With r²SCAN with HSE06 band edges, we obtain for antisite nitrogen on the cadmium sublattice (N_Cd) in CdCN₂ (R3̄m) (reservoirs: phases into which the host would decompose) a formation energy with the Fermi level at midgap of 3.38 eV.
Calculations on Si on Al's site in Sr3Al3Ge2SbO14 (P321) (in the growth that favours it most) with r²SCAN with HSE06 band edges yield a formation energy with the Fermi level at midgap of -0.22 eV.
With r²SCAN with HSE06 band edges, we obtain for a nitrogen-for-arsenic substitution (N_As) in BeAs₂ (C2/c) (Wyckoff site 8f, x = 0.17, y = 0.06, z = 0.93, optimal growth conditions for forming this defect) a formation energy with the Fermi level at midgap of 2.96 eV.
Calculations on a vanadium-for-copper substitution in SrCuInS₃ (P2₁/m) (defect formation energy minimized over growth conditions) with r²SCAN with HSE06 band edges yield a formation energy with the Fermi level at midgap of 1.71 eV.
Calculations on the hydrogen interstitial (Hᵢ) in Ag₃AsS₄ (Pmn2₁) (defect formation energy minimized over growth conditions) with r²SCAN with HSE06 band edges yield a formation energy with the Fermi level at midgap of 1.08 eV.
With r²SCAN with HSE06 band edges, we obtain for a tin-for-antimony substitution (Sn_Sb) in Ti₂Pd₂AlSb (I4̄2d) (defect formation energy minimized over growth conditions) a formation energy with the Fermi level at midgap of 0.46 eV.
Calculations on a sulfur-for-oxygen substitution (S_O) in MgSeO₄ (Cmcm) (Wyckoff site 8f, x = 0, y = 0.24, z = 0.04, chemical potentials fixed by the decomposition phases) with r²SCAN with HSE06 band edges yield a formation energy with the Fermi level at midgap of 6.38 eV.
Calculations on a nitrogen-for-oxygen substitution (N_O) in Ba₃CdTa₂O₉ (P3̄m1) (3e position (0.5, 0, 0), grown under conditions most conducive to this defect) with r²SCAN with HSE06 band edges (remark: further charges may be stable) yield a formation energy with the Fermi level at midgap of 2.36 eV.
Calculations on a germanium interstitial (Geᵢ) in chalcopyrite CdGeAs₂ (defect formation energy minimized over growth conditions) with r²SCAN+rVV10 with HSE06 band edges (remark: further charges may be stable) yield a formation energy with the Fermi level at midgap of 2.54 eV.
With r²SCAN+rVV10 with HSE06 band edges, we obtain for F on Te's site in Cu2HgSnTe2Se2 (C2) (in the growth that favours it most) (remark: further charges may be stable) a formation energy with the Fermi level at midgap of 1.35 eV.
Calculations on a tellurium-for-arsenic substitution (Te_As) in RhAs₂ (P2₁/c) (4e position (0.34, 0.63, 0.13), grown under conditions most conducive to this defect) with r²SCAN with HSE06 band edges (remark: further charges may be stable) yield a formation energy with the Fermi level at midgap of 0.40 eV.
Calculations on a bromine-for-selenium substitution (Br_Se) in Ta₂Pt₃Se₈ (Pbam) (4h position, fractional coordinates 0.07, 0.37, 0.5, optimal growth conditions for forming this defect) with r²SCAN with HSE06 band edges (remark: further charges may be stable) yield a formation energy with the Fermi level at midgap of 0.97 eV.
With r²SCAN with HSE06 band edges, we obtain for interstitial Mg in SrMg2N2 (P-3m1) (in the growth that favours it most) (remark: further charges may be stable) a formation energy with the Fermi level at midgap of 2.15 eV.
Calculations on antisite zinc on the sulfur sublattice (Zn_S) in 8H-ZnS (2b site at fractional coordinates 1/3, 2/3, 0.22, optimal growth conditions for forming this defect) with r²SCAN with HSE06 band edges yield a formation energy with the Fermi level at midgap of 2.84 eV.
Calculations on the hydrogen interstitial (Hᵢ) in SrAs₂O₆ (P3̄1m) (defect formation energy minimized over growth conditions) with r²SCAN with HSE06 band edges yield a formation energy with the Fermi level at midgap of 0.64 eV.
With r²SCAN with HSE06 band edges, we obtain for an oxygen interstitial (Oᵢ) in RbZn(HSeO₃)₂Cl (P2/c) (defect formation energy minimized over growth conditions) a formation energy with the Fermi level at midgap of 1.41 eV.
With r²SCAN+rVV10 with HSE06 band edges, we obtain for an iodine-for-selenium substitution (I_Se) in In₄Se₃ (Pnnm) (Wyckoff site 4g, x = 0.36, y = 0.77, z = 0, growth conditions minimizing the defect's E_form) a formation energy with the Fermi level at midgap of 0.23 eV.
Calculations on a lithium-for-mercury substitution (Li_Hg) in HgInAsSe (R3m) (defect formation energy minimized over growth conditions) with r²SCAN+rVV10 with HSE06 band edges yield a formation energy with the Fermi level at midgap of 1.06 eV.
Calculations on antisite sulfur on the selenium sublattice (S_Se) in Ag₃VSe₃S (R3m) (defect formation energy minimized over growth conditions) with r²SCAN+rVV10 with HSE06 band edges yield a formation energy with the Fermi level at midgap of 0.26 eV.
Calculations on the hydrogen interstitial (Hᵢ) in Ga₂O₃ (Pbcn) (defect formation energy minimized over growth conditions) with r²SCAN with HSE06 band edges yield a formation energy with the Fermi level at midgap of 0.73 eV.
Calculations on Pb on Bi's site in orthorhombic Bi2Se3 (Pnma) (site 4c at 0.01 0.25 0.17, in the growth that favours it most) with r²SCAN+rVV10 with HSE06 band edges yield a formation energy with the Fermi level at midgap of 0.34 eV.
With r²SCAN+rVV10 with HSE06 band edges, we obtain for a lithium-for-calcium substitution (Li_Ca) in Ca₅Bi₃F (I4/mcm) (16l site at (0.15, 0.65, 0.14), under the defect's most favorable growth conditions) a formation energy with the Fermi level at midgap of 0.33 eV.
Calculations on a fluorine-for-sulfur substitution (F_S) in Ag₂Al₂Te₃S (C2) (defect formation energy minimized over growth conditions) with r²SCAN+rVV10 with HSE06 band edges yield a formation energy with the Fermi level at midgap of 1.92 eV.
Calculations on a praseodymium-for-magnesium substitution (Pr_Mg) in normal spinel Mg₂TiO₄ (defect formation energy minimized over growth conditions) with r²SCAN with HSE06 band edges (remark: further charges may be stable) yield a formation energy with the Fermi level at midgap of 1.82 eV.
With r²SCAN+rVV10 with HSE06 band edges, we obtain for C vacancy in C12H12Br2CdN2O2 (P-1) (site 2i at 0.41 0.83 0.52, in equilibrium with the phases into which the crystal would decompose) (remark: further charges may be stable) a formation energy with the Fermi level at midgap of 0.89 eV.
Calculations on a vacant barium site (Va_Ba) in BaLaAuTeSe₂ (Cmcm) (defect formation energy minimized over growth conditions) with r²SCAN+rVV10 with HSE06 band edges yield a formation energy with the Fermi level at midgap of 0.46 eV.
Calculations on Be on B's site in BaSb2B2O7 (R32) (in the growth that favours it most) with r²SCAN with HSE06 band edges (remark: further charges may be stable) yield a formation energy with the Fermi level at midgap of 1.01 eV.
Calculations on a vacant zinc site (Va_Zn) in ZnInGeAs₃ (Cm) (defect formation energy minimized over growth conditions) with r²SCAN+rVV10 with HSE06 band edges (remark: further charges may be stable) yield a formation energy with the Fermi level at midgap of 1.68 eV.
With r²SCAN with HSE06 band edges, we obtain for an aluminum-for-zinc substitution (Al_Zn) in CaZnOS (P6₃mc) (defect formation energy minimized over growth conditions) (remark: further charges may be stable) a formation energy with the Fermi level at midgap of 1.68 eV.
With r²SCAN with HSE06 band edges, we obtain for antisite sulfur on the fluorine sublattice (S_F) in TbSF (P4/nmm) (defect formation energy minimized over growth conditions) a formation energy with the Fermi level at midgap of 1.81 eV.
With r²SCAN with HSE06 band edges, we obtain for an oxygen interstitial (Oᵢ) in Ag₂CdO₄ (I4₁/a) (reservoirs: phases into which the host would decompose) a formation energy with the Fermi level at midgap of 1.88 eV.
With r²SCAN with HSE06 band edges, we obtain for antisite tellurium on the zinc sublattice (Te_Zn) in Zn₅TeSe₄ (I4̄m2) (4e position (0, 0, 0.19), grown under conditions most conducive to this defect) (remark: further charges may be stable) a formation energy with the Fermi level at midgap of 2.16 eV.